Computed values

MgCu2-type ZrFe₂ by PBEsol => minority-spin electron-phonon coupling constant λ 0.53, spin-resolved λ_tr for the minority channel 0.51
Ba3ZnP2O in P4/mmm, at 1.5 GPa by TASK => theoretical lowest direct band-gap energy E_dir 1.596 eV
Ni₃ScF₁₅ in No. 5, without spin polarization by r2SCAN => E_f -2.11 eV/atom
Cu₃(PO₄)₂·H₂O in No. 15 by r2SCAN => E_f -1.55 eV/atom
CuInSeS in No. 24 by r2SCAN + SOC (remark: The undoped crystal's own electrons and holes change the coefficient by 10 μV/K or more up to 10¹⁸ per cm³ at 300 K, up to 10¹⁹ at 600 K and up to 10²⁰ at 900 K, and the second set's often at heavier doping and lower temperature too. Those values, of which some even have their sign reversed, hang on the gap, and on giving electrons and holes the same relaxation time. r2SCAN usually makes a gap too narrow. HSE06 gives these bands a gap of 0.97 eV) => undoped electrical conductivity over relaxation time at 300 K 0.036 ×10¹⁸ per Ω m s, undoped electrical conductivity over relaxation time at 600 K 0.57 ×10¹⁸ per Ω m s, undoped electrical conductivity over relaxation time at 900 K 1.7 ×10¹⁸ per Ω m s
Co₂Mn₀.₂₅Nb₀.₇₅Ga in No. 225, statistically disordered mixed crystal by r2SCAN => average volume per atom 12.6 Å³/atom
Cs₂KMn₂F₇ in No. 139 by r2SCAN => net magnetic moment μ 0.00 μB/atom
CaCdF₄ in No. 123 by r2SCAN => density-of-states mass of conduction electrons 0.52 m_e, conduction band effective density of states N_c at 300 K 9.4e+18 cm^-3, energy difference between the first and second conduction bands 3.80 eV, hole mass 2.2 m_e, m*_DOS,h 2.7 m_e, N_v at 300 K 1.1e+20 cm^-3